First-principles data

Crystal & Symmetry & System & Method & Remark & Result \\
\hline
Hf2RhGa2 & C2/m & - & r²SCAN & - & electric field gradient (EFG) Vzz at rhodium nuclei 7.35 ×10²¹ V/m²; rhodium electric field gradient (EFG) asymmetry parameter 0.42 \\
zircon-type lanthanum vanadate & - & - & HSE06+BSE & doubtful & binding energy of the first direct exciton 1.310 eV; lowest bright exciton energy 3.701 eV; refractive index at λ = 589 nm from the Bethe–Salpeter equation 2.059 \\
Y6Mg23Sb & Fm-3m & - & r²SCAN & - & absorptive part of the interband relative permittivity at 0.5 eV 96; absorptive part of the interband relative permittivity at 0.75 eV 79; absorptive part of the interband relative permittivity at 1 eV 51; absorptive part of the interband relative permittivity at 1.25 eV 40; absorptive part of the interband relative permittivity at 1.5 eV 22; absorptive part of the interband relative permittivity at 2 eV 21 \\
Ag2Sc2SnS6 & C2/m & - & r²SCAN & - & modulus of rigidity 15.8 GPa; Young's modulus 41.4 GPa; ν 0.31; ρ_calc 4.35 g cm⁻³; inverse volume compressibility 14.6 GPa; elastic anisotropy (universal index) 17 \\
dibarium trisilicate & P21/c & neutral V(O) defect, lattice site 4e, (x, y, z) = (0.5, 0.65, 0.71), at the O-rich chemical potential & r²SCAN & - & formation energy before relaxation 6.64 eV; ΔM_tot 0.0 μB \\
NiRh4CuGa2 & P4/mmm & - & r²SCAN & - & electric field gradient (EFG) Vzz at nickel nuclei 1.85 ×10²¹ V/m²; nickel electric field gradient (EFG) asymmetry parameter 0.00; Ni NQCC (absolute value) 7.25 MHz; frequency of the uppermost Ni NQR line 3.63 MHz; electric field gradient (EFG) Vzz at rhodium nuclei 1.99 ×10²¹ V/m²; rhodium electric field gradient (EFG) asymmetry parameter 0.64 \\
stibioclaudetite (SbAsO3) & - & N(O) defect, 4e (0.35, 0.64, 0.45) & r2SCAN+rVV10 with HSE06 band edges & further charges may be stable & PL FWHM (300 K, electron capture, initial charge 0) 0.52 eV \\
AgCu2PSe4 & I-42m & - & r²SCAN & - & formation energy from the elements -0.19 eV/atom \\
plutonium sesquiselenide & Pnma & - & r2SCAN+rVV10 & - & calculated Eg (with SOC) 0.00 eV \\
Sb4Se4TeS & P2/m & -1% (001) biaxial strain & rVV10 & - & strain energy 1.437 meV atom⁻¹; mean in-plane stress σ∥ (positive = tensile) -0.813 GPa \\
La4IrGe & C2/c & - & r²SCAN & - & formation energy from the elements -0.66 eV/atom \\
amorphous Ti–Ge–Al–O (16.8 at.% Ti, 11.7 at.% Ge, 5.8 at.% Al and 65.7 at.% O) & - & - & r2SCAN+rVV10 & a learned potential made the glass & isochoric specific heat capacity from harmonic phonons at 500 K 0.751 kJ/(kg K); isochoric specific heat capacity from harmonic phonons at 600 K 0.783 kJ/(kg K) \\